[r²SCAN] Pb2As2S5 (No. 4): average Bader volume of Pb = 25.0 Å3, average Bader volume of As = 19.9 Å3, average Bader volume of S = 26.8 Å3